DFT results

ZnAl2S4 (Fd-3m)
functional: SevenNet-0 (machine-learned potential)
volume of the unit cell (Z = 8): 1028 Å³

rhombohedral MnFe2Pt (No. 166)
functional: DFT-r2SCAN
remark: not the ground state
volume of the unit cell (hexagonal axes): 164.0 Å³
number of formula units Z: 3

orthorhombic Ta2Rh5Ga (No. 55)
functional: DFT-r2SCAN
volume of the unit cell (16 atoms): 232.6 Å³
volume per atom: 14.54 Å³

scheelite SrWO4 (I41/a)
functional: DFT-PBEsol
volume of the unit cell (Z = 4): 347.7 Å³
volume per atom: 14.49 Å³

trigonal Ti3Ta3C4Si2 (No. 156)
functional: DFT-PBEsol
volume of the unit cell (12 atoms): 146.5 Å³

orthorhombic CuAuI2 (No. 67)
functional: DFT-r2SCAN
volume of the unit cell: 497.9 Å³
number of formula units Z: 4

rhombohedral Pb3LaTa3O12 (No. 160)
functional: SevenNet-0 (machine-learned potential)
volume of the unit cell (hexagonal axes, Z = 3): 775.5 Å³

MgZrAuIn (F-43m)
functional: DFT-PBEsol
volume of the unit cell (16 atoms): 316.4 Å³

orthorhombic Zr4Ni3PdBi4 (No. 42)
functional: rev-vdW-DF2
volume of the unit cell (48 atoms): 1089 Å³

RbTiO2(OH) (Pm)
functional: DFT-r2SCAN
volume of the unit cell: 84.00 Å³
number of atoms in the cell: 6
volume per atom: 14.00 Å³

hexagonal CsSbF6 (cesium hexafluoroantimonate) (No. 182)
functional: DFT-r2SCAN
volume of the unit cell (Z = 2): 394.6 Å³

rhombohedral FeLa2BiO6 (No. 148)
functional: MACE-MPA-0 (machine-learned potential)
volume of the unit cell (hexagonal axes): 445.6 Å³
number of formula units Z: 3

orthorhombic NaCuS (No. 63)
functional: DFT-r2SCAN
volume of the unit cell: 233.4 Å³
number of atoms in the cell: 12
volume per atom: 19.45 Å³

tetragonal Zn4TeSe2S (No. 121)
functional: DFT-HSE06
volume of the unit cell (16 atoms): 378.2 Å³
volume per atom: 23.64 Å³

monoclinic K3GaS3 (No. 14)
functional: DFT-r2SCAN
volume of the unit cell (28 atoms): 807.2 Å³

Pd4CoNiIn6 (I4/mmm)
functional: DFT-r2SCAN
volume of the unit cell (24 atoms): 402.8 Å³